compound & space group & measured & functional & C$_{V}$ at 50 K [J/(mol K)] & C$_{V}$ at 100 K [J/(mol K)] & C$_{V}$ at 200 K [J/(mol K)] & C$_{V}$ at 298 K [J/(mol K)] & C$_{V}$ at 600 K [J/(mol K)] & C$_{V}$ at 1000 K [J/(mol K)] \\
\hline
monoclinic Ba$_{2}$Ag(BO$_{3}$)$_{2}$ & C2/m & - & r2SCAN meta-GGA & 52 & 108 & 164 & 195 & 241 & 261 \\
rhombohedral AgBiIn$_{4}$S$_{8}$ & R3m & - & r2SCAN meta-GGA & 109 & 211 & 300 & 325 & 343 & 347 \\
monoclinic La$_{2}$GaAlO$_{6}$ & C2/m & - & r2SCAN meta-GGA & 29 & 80 & 155 & 194 & 233 & 243 \\
rhombohedral Sr$_{7}$Zr(BO$_{3}$)$_{6}$ & R-3 & - & r2SCAN meta-GGA & 122 & 282 & 454 & 547 & 691 & 752 \\
monoclinic Lu$_{5}$Ru$_{2}$O$_{12}$ & C2/m & - & r2SCAN meta-GGA & 63 & 156 & 294 & 369 & 443 & 462 \\
Sr2Mn(BO3)2 & C2/m & - & r2SCAN+U & 33 & 94 & 157 & 190 & 240 & 260 \\
orthorhombic YFe$_{6}$Ga$_{6}$ & Immm & - & r2SCAN meta-GGA & 68 & 187 & 277 & 302 & 318 & 322 \\
Na6MnCl8 & Fm-3m & - & r2SCAN+U & 112 & 253 & 338 & 357 & 369 & 372 \\
tetragonal Zr$_{2}$Ag & I4/mmm & - & r2SCAN meta-GGA & 30.0 & 55.5 & 69.0 & 72.0 & 74.1 & 74.7 \\
Sr5Si2N6 & C2/c & - & r2SCAN meta-GGA & 57 & 125 & 205 & 250 & 300 & 315 \\
tetragonal WO$_{2}$ (tungsten dioxide) & P4$_{2}$/mnm & WO2 (P21/c): heat capacity = 56.1 J/(mol K) (298 K) & r2SCAN+U & 6.9 & 21.0 & 43.8 & 56.4 & 69.3 & 72.6 \\
triclinic Y$_{4}$CoCr$_{3}$O$_{12}$ & P-1 & - & r2SCAN+U & 36 & 128 & 290 & 376 & 462 & 486 \\
monoclinic MgZn$_{2}$(AsO$_{4}$)$_{2}$ & P2$_{1}$/c & - & r2SCAN meta-GGA & 40 & 105 & 190 & 238 & 294 & 312 \\
monoclinic CaCuP$_{4}$O$_{12}$ & C2/c & - & r2SCAN meta-GGA & 49 & 117 & 221 & 286 & 382 & 421 \\
tetragonal Sr$_{5}$Au$_{2}$O$_{8}$ & I4/mmm & - & r2SCAN meta-GGA & 75 & 166 & 270 & 316 & 357 & 368 \\
Sc2CrVO6 & R3 & - & r2SCAN+U & 11 & 54 & 140 & 186 & 231 & 242 \\